{"formula": "silver sulphide (Ag2S)", "sg": "Pn-3m", "xc": "GGA-PBEsol", "unit cell volume (Z = 2) [Å³]": 151.2, "volume per atom [Å³]": 25.21}
{"formula": "CrV(BO3)2", "sg": "R-3", "xc": "GGA-PBE", "unit cell volume (hexagonal axes, 30 atoms) [Å³]": 270.0}
{"formula": "ZrSi2C3", "sg": "I-4m2", "xc": "PET-OMAD-S (machine-learned potential)", "unit cell volume [Å³]": 146.0, "number of atoms in the cell": 12}
{"formula": "SrSn(AsO4)2", "sg": "C2/m", "xc": "HSE", "unit cell volume [Å³]": 349.0, "number of atoms in the cell": 24}
{"formula": "Co5B2P", "sg": "I4/mcm", "xc": "r²SCAN", "unit cell volume [Å³]": 292.5, "number of atoms in the cell": 32, "volume per atom [Å³]": 9.140}
{"formula": "Be2Zn2STe3", "sg": "Pm", "xc": "GGA-PBEsol", "unit cell volume [Å³]": 181.5, "number of formula units Z": 1, "volume per atom [Å³]": 22.69}
{"formula": "Zn2(CO3)S", "sg": "P2_1/c", "xc": "r2SCAN+rVV10", "unit cell volume [Å³]": 751.5, "number of atoms in the cell": 56, "volume per atom [Å³]": 13.42}
{"formula": "CdHg3S4", "sg": "P-43m", "xc": "HSE", "unit cell volume [Å³]": 206.8, "number of formula units Z": 1}